- C14H11N3O4 (P21): r2SCAN+rVV10 unit cell volume (64 atoms) 604.8 Å³
- β-yttrium disilicate (C2/m): r2SCAN unit cell volume 286.7 Å³, number of formula units Z 2, volume per atom 13.03 Å³
- orthorhombic In2Ni4Zr2CdAl (Amm2): LDA unit cell volume (20 atoms) 314.3 Å³
- BaZn3In (I4mm): optB88-vdW volume of the unit cell (Z = 2) 238.6 Å³
- PbZn3O4 (P-4m2): MACE-MPA-0 (machine-learned potential) unit-cell volume (Z = 1) 116.2 Å³, volume per atom 14.53 Å³
- Sn2SSe (R-3m): PET-OMAD-S (machine-learned potential) unit-cell volume (hexagonal axes) 299.1 Å³, number of atoms in the cell 12
- cubic BiRb2IO6 (Fm-3m): LDA conventional cell volume (40 atoms) 604.5 Å³, volume per atom 15.11 Å³
- monoclinic Si8CGe7 (C2): PET-MAD-S 1.6 (machine-learned potential) volume of the conventional unit cell 625.3 Å³, number of atoms in the cell 32, volume per atom 19.54 Å³